With r2SCAN+rVV10, we obtain for MgY2Se [#166] a worst-axis ρ0λ of 21.2 ×10⁻¹⁶ Ω m².

Calculations on Ca2Ni2In [C2/c] with r2SCAN meta-GGA yield a bare conduction-electron plasma energy Ep of 2.84 eV, a smallest eigenvalue of the unscreened plasma frequency tensor of 2.38 eV, a lowest plasmon energy of 11.45 eV, a plasmonic quality factor −ε1/ε2 at 633 nm of 0.46, a solar absorptance of an opaque sample of 38 % and a daylight transmission at 10 nm thickness of 31 %.